At the r²SCAN+rVV10 level, trigonal Hf3Se2S4 [P3m1] shows a conventional cell volume of 209.7 Å³ and a number of atoms in the cell of 9. According to LDA, hexagonal CsCuSe [P63/mmc] has a cell volume V (Z = 2) of 157.7 Å³ and a volume per atom of 26.28 Å³. According to rev-vdW-DF2, Bi10Se3 [R-3m] has a volume of the unit cell (hexagonal axes, Z = 3) of 1287 Å³. At the GAM level, orthorhombic YNi4Al [Cmmm] shows a cell volume (12 atoms) of 172.6 Å³ and a volume per atom of 14.38 Å³. At the PBEsol level, InAgO [C2/m] shows a unit-cell volume of 430.7 Å³ and a number of atoms in the cell of 24. At the PET-OMAD-S (machine-learned potential) level, orthorhombic Ni3PdO4 [Fmmm] shows a unit cell volume of 327.6 Å³, a number of formula units Z of 4 and a volume per atom of 10.24 Å³. At the r2SCAN level, rhombohedral HfInSe2 [R-3m] shows a cell volume V (hexagonal axes) of 332.5 Å³ and a number of formula units Z of 3. At the r2SCAN level, monoclinic TiPtP2Cl2 [P2/m] shows a cell volume of 119.1 Å³ and a number of atoms in the cell of 6. At the PBE level, Hf2N2S [P63/mmc] shows a volume of the unit cell (Z = 2) of 144.2 Å³. At the PBEsol level, WTi5 [C2/m] shows a unit cell volume of 195.8 Å³ and a number of atoms in the cell of 12. At the r2SCAN level, orthorhombic LaCoPbGeSi [Imm2] shows a volume of the unit cell (Z = 2) of 206.2 Å³. According to r2SCAN, rhombohedral Sc3Zr2N4 [R-3m] has a cell volume (hexagonal axes, 27 atoms) of 355.7 Å³ and a volume per atom of 13.17 Å³. According to r2SCAN, orthorhombic MnFeSi5 [Imma] has a cell volume of 731.4 Å³ and a number of atoms in the cell of 56. According to r2SCAN, monoclinic Te4O11F2 [C2] has a cell volume V (68 atoms) of 772.5 Å³. According to PET-OMAD-S (machine-learned potential), SrTe [P63/mmc] has a volume of the conventional unit cell (4 atoms) of 146.1 Å³. According to rev-vdW-DF2, Sr4V2O4(Se2O5)(SeO3)4 [Fdd2] has a volume of the conventional unit cell (264 atoms) of 3915 Å³.